{"formula": "orthorhombic Al4NAs3", "sg": "Amm2", "xc": "r²SCAN+D4", "volume of the unit cell [Å³]": 303.4, "number of formula units Z": 2}
{"formula": "tetragonal CdPt5", "sg": "P4/mmm", "xc": "HSE12", "volume of the unit cell [Å³]": 94.15, "number of formula units Z": 1, "volume per atom [Å³]": 15.69}
{"formula": "tetragonal Cu3Ta", "sg": "P4/mmm", "xc": "r2SCAN", "volume of the unit cell [Å³]": 52.48, "number of atoms in the cell": 4}
{"formula": "In", "sg": "I4/mmm", "xc": "PBEsol", "volume of the unit cell (2 atoms) [Å³]": 50.51}
{"formula": "rhombohedral BaSi2S5", "sg": "R-3c", "xc": "r2SCAN", "volume of the unit cell (hexagonal axes, 192 atoms) [Å³]": 4861}
{"formula": "NiCoCrO4", "sg": "P4122", "xc": "r²SCAN+U", "volume of the unit cell [Å³]": 282.2, "number of atoms in the cell": 28, "volume per atom [Å³]": 10.08}
{"formula": "tetragonal CdCa2O3", "sg": "I4/mmm", "xc": "r²SCAN+rVV10", "volume of the unit cell [Å³]": 160.2, "number of formula units Z": 2}
{"formula": "rhombohedral Ti4Y3LuO14", "sg": "R-3m", "xc": "r2SCAN", "volume of the unit cell (hexagonal axes, 66 atoms) [Å³]": 766.3}
{"formula": "LaCrO4", "sg": "P21/c", "xc": "r2SCAN", "volume of the unit cell [Å³]": 329.3, "number of formula units Z": 4}
{"formula": "perovskite TiSmO3", "xc": "r²SCAN+U", "volume of the unit cell (20 atoms) [Å³]": 241.0}
{"formula": "monoclinic Sc6PAs5", "sg": "C2/m", "xc": "r2SCAN", "volume of the unit cell [Å³]": 485.3, "number of atoms in the cell": 24}
{"formula": "monoclinic Ta2MgS4", "sg": "C2/m", "xc": "r2SCAN", "volume of the unit cell [Å³]": 253.0, "number of formula units Z": 2}
{"formula": "α-tetrathiafulvalene (C6H4S4)", "xc": "r²SCAN+D3(BJ)", "volume of the unit cell (28 atoms) [Å³]": 379.4}
{"formula": "hexagonal Ge2SiC", "sg": "P-6m2", "xc": "GFN1-xTB (tight binding)", "volume of the unit cell (Z = 1) [Å³]": 100.9, "volume per atom [Å³]": 25.24}
{"formula": "monoclinic OsHo4Te", "sg": "P21/m", "xc": "r²SCAN+rVV10", "volume of the unit cell [Å³]": 308.4, "number of formula units Z": 2}
{"formula": "monoclinic ScLaLi2Te4", "sg": "P2/m", "xc": "PBEsol", "volume of the unit cell [Å³]": 221.4, "number of formula units Z": 1, "volume per atom [Å³]": 27.67}
{"formula": "tetragonal Na3AlF6 (sodium aluminum hexafluoride)", "sg": "I4/mmm", "xc": "r2SCAN", "volume of the unit cell (Z = 2) [Å³]": 281.8}
{"formula": "tetragonal AlPdRh2", "sg": "I4/mmm", "xc": "PBEsol", "volume of the unit cell (Z = 2) [Å³]": 110.3}
{"formula": "cubic Ti2Si", "sg": "Fd-3m", "xc": "LDA", "volume of the unit cell [Å³]": 783.4, "number of atoms in the cell": 48}
{"formula": "Ca3Sn2O7", "sg": "Cmmm", "xc": "r2SCAN", "volume of the unit cell [Å³]": 325.2, "number of atoms in the cell": 24}
{"formula": "orthorhombic Sr2Si5N8", "sg": "Pmn21", "xc": "B3LYP", "volume of the unit cell (Z = 2) [Å³]": 369.9}
{"formula": "ottemannite ditin trisulfide", "xc": "OFR2", "volume of the unit cell [Å³]": 473.4, "number of formula units Z": 4}
{"formula": "tetragonal Au2SrSe4", "sg": "I41/a", "xc": "LDA", "volume of the unit cell (28 atoms) [Å³]": 677.8}
{"formula": "tetragonal AlHf2", "sg": "I4/mmm", "xc": "HSE06", "volume of the unit cell (Z = 2) [Å³]": 121.8}